DFT results

orthorhombic ordered Hf₀.₅Zr₀.₅B (Amm2) by GGA-PBEsol => energy of formation -0.75 eV per atom
trigonal Zn₂SrSb₂ (P3̄m1), substitutional vanadium on the Zn site, in the growth that favours it most by r²SCAN+rVV10 with HSE06 band edges (remark: further charges may be stable) => formation energy with Fermi level at valence band top (charge +2) 1.35 eV, formation energy with Fermi level at valence band top (charge +1) 0.69 eV, formation energy with Fermi level at valence band top (charge 0) 0.64 eV, formation energy with Fermi level at valence band top (charge -1) 1.23 eV
hexagonal Co₂Cr (P6₃/mmc) by vdW-DF2 => theoretical band gap 0.00 eV
rhombohedral NpMg₂CaO₆ (R3) by r²SCAN => energy above hull 61 meV/atom, cohesive energy 5.77 eV/atom, density 5.66 g/cm³, formation energy with spin-orbit coupling -3.110 eV/atom
orthorhombic Ga₅Sb₂AsSe₃ (Pmm2) by PET-OMAD-S (machine-learned potential) => volume 26.5 Å³ per atom
triclinic C₉H₁₈Cl₄N₃O₂P₃ (P1̄) by r²SCAN + SOC => valence spin splitting 0.00 meV, valence spin splitting coefficient α 0.00 eV Å, conduction spin splitting 0.00 meV, conduction spin splitting coefficient α 0.00 eV Å
triclinic Zr₄YO₉ (P1), at 2.5 GPa by r²SCAN => volume 12.1 Å³ per atom
tetragonal Pd₆HfTe (P4/mmm) by r²SCAN => wavelength (dip in reflectance) 690 nm, reflectance (dip in reflectance) 46 %
monoclinic Sc₆P₅S (C2/m) by r²SCAN => states at the Fermi level per eV per atom of its element (Sc 3d) 0.27, states at the Fermi level per eV per atom of its element (P 3p) 0.051, states at the Fermi level per eV per atom of its element (S 3p) 0.035
cubic La2O3 (Ia-3), electrons by HSE06 + SOC => highest power factor over relaxation time (900 K) 11 ×10¹⁰ W/(m K² s)
orthorhombic In₆AuPd₅ (Cmmm) by r²SCAN => energy of formation -0.49 eV per atom
trigonal RbGeIO₆ (P312) by r²SCAN => electrons per atom (filled shells, I 5p) 1.5, band centre from the valence band top (filled shells, I 5p) -5.55 eV, electrons per atom (filled shells, O 2p) 4.9, band centre from the valence band top (filled shells, O 2p) -1.91 eV
monoclinic TiSrSiO₅ (C2/c), substitutional Li on the Sr site, in the growth that favours it most by r²SCAN with HSE06 band edges => formation energy with Fermi level in mid gap 0.97 eV
monoclinic ordered La₃N₂Se₀.₅S₀.₅ (C2/m) by LDA => density of states within about 0.4 eV of the Fermi level 0.205 states/eV per atom
orthorhombic Al₄As₂Se₃ (Imm2) by r²SCAN => net moment 0.00 μB per atom
R-3m RbSmSe2(11-20) on P42/mmc PtS(112) by r²SCAN+rVV10 with HSE06 band edges (remark: 4f levels left out) => valence offset (film less substrate) -0.44 eV, conduction offset (film less substrate) 0.50 eV
hexagonal InPtHf (P6̄2m) by GGA-PBEsol => volume 18.8 Å³ per atom
triclinic Zn₂NbTi₂ (P1̄) by r²SCAN => electrons per atom (filled shells, Ti 3d) 3.0, band centre from the Fermi level (filled shells, Ti 3d) -1.33 eV, electrons per atom (filled shells, Nb 4d) 4.8, band centre from the Fermi level (filled shells, Nb 4d) -1.68 eV, electrons per atom (filled shells, Zn 3d) 9.9, band centre from the Fermi level (filled shells, Zn 3d) -7.24 eV
rhombohedral HgSr₂I₄ (R3̄m) by r²SCAN+rVV10 => field gradient Vzz (Sr) 0.86 ×10²¹ V/m², field gradient's asymmetry (Sr) 0.00, quadrupole coupling size (Sr) 6.34 MHz, highest NQR line (Sr) 1.06 MHz
4H-carborundum, defect pair of substitutional B on the Si site and substitutional Be on the Si site by HSE => binding energy (positive if they attract) (B_Si(0) + Be_Si(0) → B_Si–Be_Si(0)) 0.67 eV, binding energy (positive if they attract) (B_Si(-1) + Be_Si(0) → B_Si–Be_Si(-1)) 0.75 eV, binding energy (positive if they attract) (B_Si(-1) + Be_Si(-1) → B_Si–Be_Si(-2)) -0.11 eV, binding energy (positive if they attract) (B_Si(-1) + Be_Si(-2) → B_Si–Be_Si(-3)) -1.00 eV
stannite-type InZn₂CuS₄, substitutional Mg on the In site by r²SCAN with HSE06 band edges (remark: further charges may be stable) => unpaired electrons (charge 0) 1, unpaired electrons (charge -1) 0.00
tetragonal Th₂CdN₂Se₂ (P4₂/nmc) by r²SCAN => electron density of states mass 0.28 m_e, effective density of conduction states at 300 K 3.7e+18 per cm³, distance to the next conduction band 0.12 eV, hole mass 0.91 m_e, hole density of states mass 1.4 m_e, effective density of valence states at 300 K 4e+19 per cm³
rhodium (110)/terbium phosphate (100) stack by r²SCAN+rVV10 => shortest distance across 2.07 Å, interface dipole -0.03 eV
rhombohedral InHgPSe (R3m) by r²SCAN+rVV10 => distance to the next valence band 0.00 eV
monoclinic Ru₂La₂B₂C (C2/m) by r²SCAN => field gradient Vzz (C) -2.24 ×10²¹ V/m², field gradient's asymmetry (C) 0.35
monoclinic Hg₃Cd₃TeS₃Se₂ (Cm) by GGA-PBEsol => energy of formation -0.37 eV per atom
rhombohedral ordered TlMg₀.₅Hg₀.₅I₃ (R3) by r²SCAN+rVV10 => mean Bader basin volume (Tl) 34.8 Å³, mean Bader basin volume (Mg) 6.8 Å³, mean Bader basin volume (Hg) 28.6 Å³, mean Bader basin volume (I) 47.7 Å³
LiMgPt (Cmcm) by GGA-PBEsol => net moment 0.00 μB per atom
tetragonal ScAgSe₂ (P4̄2₁m) by r²SCAN => energy above hull 35 meV/atom, cohesive energy 4.23 eV/atom, density 5.88 g/cm³ [observed: ScAgSe2 (orthorhombic, AgErSe2 type, P212121): density 5.33 g/cm³ (X-ray density)]
triclinic PbZrSrO₅ (P1̄), on the lattice of CaZrPbO5 by r²SCAN => mean distance to the nearest neighbour 2.108 Å, mean distance from the Sr site to its 6 nearest neighbours 2.527 Å
(110)-oriented tetragonal Al₅Ni₃Pt₂ surface (P4/mmm), 4.2 Å film by HSE (remark: doubtful: it includes the strain energy of another functional's geometry) => surface energy 1.53 J/m²
triclinic C₃H₁₀N₁₀O (P1̄) by r²SCAN+rVV10 => field gradient Vzz (O) -18.7 ×10²¹ V/m², field gradient's asymmetry (O) 0.90, quadrupole coupling size (O) 11.6 MHz, highest NQR line (O) 3.12 MHz